| Compound | Symmetry | Method | Result |
|---|---|---|---|
| LaCd | Cmcm | r²SCAN | energy of formation -0.32 eV per atom |
| Fm-3m LiF(100) on Immm K2PtS2(011) | - | r2SCAN+rVV10 | work of separation 0.341 J/m²; shortest distance across 2.67 Å; interface dipole 0.219 eV |